Simulation summary

- Cd3Hg2SSe4 (R3m): HISS cell volume (hexagonal axes) 837.2 Å³, number of formula units Z 3